| crystal | symmetry | system | functional | remark | result |
|---|---|---|---|---|---|
| tetragonal diiron boride | I4/mcm | - | MACE-MPA-0 (machine-learned potential) | - | lowest zone-center optical phonon frequency (negative if imaginary) 67.28 cm^-1 |
| ordered PbS0.6Se0.4 | R-3m | -3% uniaxial strain along [0001] | SevenNet-l3i5 (machine-learned potential) | - | lowest zone-center optical phonon frequency (negative if imaginary) 17.73 cm^-1 |
| Cl6 In1 Pb1 Sc1 | P312 | on the lattice of ScInPbBr6 | DFT-PBEsol | - | lowest zone-center optical phonon frequency (negative if imaginary) -25.15 cm^-1 |
| Hf2 N2 Ti1 | R3m | - | DFT-PBEsol | - | lowest zone-center optical phonon frequency (negative if imaginary) 63.50 cm^-1 |
| Se1 Te2 Zn3 | Pmm2 | - | DFT-r2SCAN | - | lowest zone-center optical phonon frequency (negative if imaginary) 40.20 cm^-1; lattice thermal conductivity (κxx + κyy + κzz)/3 at 300 K 10.27 W m-1 K-1; directionally averaged lattice thermal conductivity at 300 K without isotope scattering 10.62 W m-1 K-1 |
| Al1 As4 Ga1 In2 | I-4 | - | DFT-r2SCAN | - | lowest zone-center optical phonon frequency (negative if imaginary) 65.89 cm^-1; lattice thermal conductivity (κxx + κyy + κzz)/3 at 300 K 17.60 W m-1 K-1; κL (⊥ c, 300 K) 18.04 W m-1 K-1; lattice thermal conductivity parallel to c (300 K) 16.72 W m-1 K-1; directionally averaged lattice thermal conductivity at 300 K without isotope scattering 17.66 W m-1 K-1 |
| K2NiF4-type rubidium tetrafluorozincate | I4/mmm | - | AM05 | - | lowest zone-center optical phonon frequency (negative if imaginary) 74.27 cm^-1 |
| Ag1 Au5 | Cmmm | +0.5% uniaxial strain along [010] | DFT-PBEsol | - | lowest zone-center optical phonon frequency (negative if imaginary) 66.28 cm^-1 |
| Co3 Ir1 Nb2 | R-3m | on the lattice of Zr2IrCo3 | DFT-r2SCAN | doubtful: the cells may be in different spin or electronic states, so their differences needn't come from the stated change | lowest zone-center optical phonon frequency (negative if imaginary) 89.74 cm^-1 |
| Sr1 Zn2 | P6/mmm | - | BEEF-vdW | - | lowest zone-center optical phonon frequency (negative if imaginary) 86.21 cm^-1 |
| GeAsSe | Pnna | +3% biaxial strain in the (001) plane, other dimensions held | rVV10 | - | lowest zone-center optical phonon frequency (negative if imaginary) 21.74 cm^-1 |
| BaScSiF | P4/nmm | - | MACE-MPA-0 (machine-learned potential) | - | lowest zone-center optical phonon frequency (negative if imaginary) 60.30 cm^-1 |
| Ba1 Cu1 Ir2 | R3m | - | DFT-PBEsol | - | lowest zone-center optical phonon frequency (negative if imaginary) 49.09 cm^-1 |
| dihafnium silicide (Hf2Si) | I4/mcm | -1.2% biaxial strain in the (001) plane | HSEsol | - | lowest zone-center optical phonon frequency (negative if imaginary) 107.2 cm^-1 |
| Al2B3N5 | R3m | -0.75% biaxial strain in the (0001) plane | DFT-PBEsol | - | lowest zone-center optical phonon frequency (negative if imaginary) 132.8 cm^-1; lattice thermal conductivity (κxx + κyy + κzz)/3 at 300 K 98.78 W m-1 K-1; κL (⊥ c, 300 K) 125.6 W m-1 K-1; directionally averaged lattice thermal conductivity at 300 K without isotope scattering 103.7 W m-1 K-1 |
| Pd3 Sn1 | Pmmn | on the lattice of Ag3Sn | PET-OMAD-S (machine-learned potential) | - | lowest zone-center optical phonon frequency (negative if imaginary) 53.30 cm^-1 |